Calculated properties

crystal & space group & theory & theoretical energy gap [eV] \\
\hline
Cs$_4$RbAg$_3$F$_{12}$ & I4/mmm & HSE06 hybrid DFT & 0.00 \\